Bi30MoSbSe40S8 (P1) | r2SCAN+rVV10 (remark: the magnetic order is undecided) | largest atomic moment: 2.01 μB | magnetisation: 0.01 T | size of the spin polarisation at Fermi level: 50 %
YScP2 (P4/mmm) | r²SCAN | unscreened plasma energy of free electrons: 2.02 eV | least unscreened plasma energy over polarisations: 1.95 eV | lowest plasmon: 0.54 eV | width of clear window above plasmon: 0.00 eV | sunlight absorbed by an opaque piece: 60 % | daylight through a 10 nm film: 35 %
ZrAsTe (Immm) | r²SCAN (remark: metallic, and in good metals electrons carry most of the heat) | bulk over shear modulus: 1.53 | longitudinal sound speed: 4.38 km/s | transverse sound speed: 2.59 km/s | mean sound speed: 2.87 km/s | Debye temperature: 296 K | minimum lattice thermal conductivity: 0.64 W/(m K)
Gd4Zr3O12 (P1), T = 300 K | r²SCAN | median free path (heat carriers): 28 nm | median speed (heat carriers): 3.1 km/s | median lifetime (heat carriers): 7.8 ps
HgPb3S2Se2 (Pmm2) | PET-OMat-S (machine-learned potential) | lowest optical phonon at the zone centre (negative if imaginary): -52.30 cm⁻¹
HgBiOSe (C2) | r²SCAN | calculated band gap: 1.3 eV
Ca3In12Ga (P4/mmm) | r²SCAN | states at the Fermi level: 0.38 per eV per atom
CuZnCoF6 (C2/c), T = 300 K | r2SCAN+U | lattice thermal conductivity: 3.3 W/(m K) | isotopically pure lattice thermal conductivity: 3.3 W/(m K) | lattice thermal conductivity in 100 nm grains: 2.8 W/(m K) | lattice thermal diffusivity: 1.1 mm²/s | isochoric heat capacity: 3.13 MJ/(m³ K) | heat capacity weighted anharmonic linewidth percent of frequency: 3.6
MgGa2Te4 (I-4), at 600 K | r2SCAN+rVV10 | frequency below which heat is carried (50%): 30 cm-1 | frequency below which heat is carried (90%): 69 cm-1
TlCoTe2 (P-3m1) | r2SCAN+rVV10 | net moment: 0.0 μB per atom
CaVO2 (21-34) surface (R-3m), top layer CaVO2, then CaVO2 | r2SCAN+U | calculated gap at face: 0.86 eV
VNi4Ru (Cmcm) | r²SCAN | states at the Fermi level: 0.57 per eV per atom
LuN (F-43m) | HSE06 | calculated band gap: 3.2 eV [expt.: LuN (rock-salt, Fm-3m): band gap 1.55 eV]
C6H3Li2N3O7 (P2_1), holes | HSE06 + spin-orbit coupling (remark: The holes are so heavy that they may hop rather than move in bands, which the calculation assumes) | highest power factor over relaxation time (300 K): 6.3 ×10¹⁰ W/(m K² s) | highest power factor over relaxation time (600 K): 6.9 ×10¹⁰ W/(m K² s) | highest power factor over relaxation time (900 K): 6.3 ×10¹⁰ W/(m K² s)
KPdPS4 (P4_2/mnm) | r2SCAN+rVV10 | mean Bader charge (K): 0.85 e | mean Bader charge (Pd): 0.40 e | mean Bader charge (P): 1.59 e | mean Bader charge (S): -0.71 e
RuCuO4 (010) surface (P2_1/c), 8.7-Å-thick slab | PBEsol+DMFT | calculated band gap: 0.0 eV